Formula; Functional; Remark; Calculated band gap including tail states [eV]
amorphous Si18.2Sc9.8La8.4O63.6; r2SCAN; a learned potential made the glass; 4.447
amorphous Al24Ta9.3Si2.5O64.2; HSE06; a learned potential made the glass; 4.941
amorphous Al18.5Si9.2Ta5.3Ti2.5O64.5; HSE06; a learned potential made the glass; 4.866
amorphous Si26.7Sr6.8Ti2.1O64.4; HSE06; a learned potential made the glass; 4.613
amorphous Si91La9 oxynitride with 6% N; HSE06; a learned potential made the glass; 5.107